DFT results

## Sr₃In₂N₄ [C2/c]
r²SCAN results
mean Bader charge (Sr): 1.46 e
mean Bader charge (In): 1.27 e
mean Bader charge (N): -1.73 e

## NbCuAl [Amm2]
r²SCAN results
mean Bader charge (Nb): 0.60 e
mean Bader charge (Cu): -1.19 e
mean Bader charge (Al): 0.66 e

## CaLa₇Sc₈O₂₄ [Pm]
r²SCAN results
mean Bader charge (Ca): 1.61 e
mean Bader charge (La): 2.13 e
mean Bader charge (Sc): 2.07 e
mean Bader charge (O): -1.38 e

## Li₃Sr₃La₅O₁₂ [Pm]
r²SCAN results
mean Bader charge (Li): 0.87 e
mean Bader charge (Sr): 1.56 e
mean Bader charge (La): 2.05 e
mean Bader charge (O): -1.46 e